DFT results

formula & symmetry & theory & vibrational free energy at 50 K [meV atom⁻¹] & vibrational free energy at 100 K [meV atom⁻¹] & vibrational free energy at 200 K [meV atom⁻¹] & vibrational free energy at 298 K [meV atom⁻¹] & vibrational free energy at 600 K [meV atom⁻¹] & vibrational free energy at 1000 K [meV atom⁻¹] \\
\hline
Sr$_{5}$NbN$_{5}$ (strontium niobium nitride) & Pbcm, #57 & DFT-r2SCAN & 49 & 46 & 31 & 8 & -103 & -308 \\
CsCuC$_{2}$ (cesium copper carbide) & P4$_{2}$/mmc, #131 & DFT-r2SCAN & 66 & 60 & 38 & 7 & -125 & -354 \\
LaAlTe$_{2}$ (lanthanum aluminum telluride) & Pm, #6 & r2SCAN+rVV10 & 24 & 18 & -6 & -42 & -196 & -460 \\
Ba$_{2}$CaSe$_{3}$ (barium calcium selenide) & P$\bar{3}$m1, #164 & r2SCAN+rVV10 & 20 & 14 & -12 & -50 & -210 & -483 \\
SiSeS & P2$_{1}$/c, #14 & r2SCAN+rVV10 & 48 & 44 & 28 & 3 & -113 & -324 \\
KAlF$_{4}$ (potassium aluminum fluoride) & P2$_{1}$/m, #11 & DFT-r2SCAN & 58 & 56 & 45 & 26 & -69 & -253 \\
Pd16S7 & I-43m & DFT-r2SCAN & 32 & 28 & 8 & -23 & -159 & -398 \\
Tb2Cu(SO4)2(OH)4 & P21/c & DFT-r2SCAN & 128 & 126 & 119 & 105 & 34 & -108 \\
OsOCl2 & Immm & r2SCAN+rVV10 & 54 & 52 & 39 & 18 & -87 & -281 \\
BaTeF & C2/m, #12 & r2SCAN+rVV10 & 23 & 17 & -9 & -47 & -205 & -475 \\
ScVCo$_{2}$Sb$_{2}$ (scandium vanadium cobalt antimonide) & Pmn2$_{1}$, #31 & DFT-r2SCAN & 38 & 36 & 21 & -3 & -120 & -334 \\
zinc-blende GaP & F$\bar{4}$3m, #216 & DFT-r2SCAN & 46 & 44 & 31 & 9 & -98 & -299 \\
half-Heusler ScNiBi & F-43m & DFT-r2SCAN & 29 & 26 & 7 & -24 & -159 & -399 \\
Al2(SeO3)3 & P63/m & DFT-r2SCAN & 78 & 77 & 69 & 54 & -24 & -182 \\
YNiSi & Pnma & DFT-r2SCAN & 35 & 32 & 16 & -10 & -134 & -356 \\
Ba3Si6O12N2 & P-3 & DFT-r2SCAN & 89 & 87 & 79 & 64 & -14 & -168 \\
Cu$_{2}$CdSnTe$_{2}$S$_{2}$ & Fmm2, #42 & r2SCAN+rVV10 & 26 & 20 & -5 & -40 & -192 & -454 \\
Sr$_{3}$DyRhO$_{6}$ (strontium dysprosium rhodium oxide) & R$\bar{3}$c, #167 & DFT-r2SCAN & 53 & 52 & 40 & 20 & -79 & -268 \\
Bi$_{2}$GeSe$_{4}$ & R$\bar{3}$m, #166 & r2SCAN+rVV10 & 17 & 9 & -21 & -63 & -237 & -527 \\
Bi$_{2}$(SeO$_{3}$)$_{3}$ & P2$_{1}$/c, #14 & DFT-r2SCAN & 60 & 57 & 42 & 20 & -85 & -281 \\
Bi$_{4}$O$_{3}$(BO$_{3}$)$_{2}$ & P2$_{1}$/c, #14 & DFT-r2SCAN & 73 & 70 & 56 & 36 & -63 & -248 \\
CuMnZrS$_{4}$ (copper manganese zirconium sulfide) & Imma, #74 & DFT-r2SCAN & 36 & 33 & 16 & -11 & -136 & -361 \\
Sr3Cr2O6 & I4/mmm & r2SCAN+U & 56 & 54 & 43 & 24 & -72 & -257 \\